DFT results

At the r²SCAN+SOC level, Bi2 Ge1 Se4 [R$\bar{3}$m, #166] (remark: The undoped crystal's own electrons and holes change the coefficient by 10 μV/K or more up to 10¹⁹ per cm³ at 600 K and up to 10²⁰ at 900 K, and the second set's often at heavier doping and lower temperature too. Those values hang on the gap, and on giving electrons and holes the same relaxation time. r2SCAN usually makes a gap too narrow. HSE06 gives these bands a gap of 0.33 eV) shows a undoped carriers of each sign (300 K) of 4.3e+16 per cm³, a undoped carriers of each sign (600 K) of 2e+18 per cm³ and a undoped carriers of each sign (900 K) of 1.3e+19 per cm³.

According to r²SCAN+SOC, Nb2 Ru3 Si2 [R3m, #160] (remark: The undoped crystal's own electrons and holes change the coefficient by 10 μV/K or more up to 10¹⁸ per cm³ at 300 K, up to 10²⁰ at 600 K and up to 10²⁰ at 900 K, and the second set's often at heavier doping and lower temperature too. Those values, of which some even have their sign reversed, hang on the gap, and on giving electrons and holes the same relaxation time. HSE06 gives these bands a gap of 0.65 eV) has a undoped carriers of each sign (300 K) of 3.1e+17 per cm³, a undoped carriers of each sign (600 K) of 8.5e+18 per cm³ and a undoped carriers of each sign (900 K) of 3.8e+19 per cm³.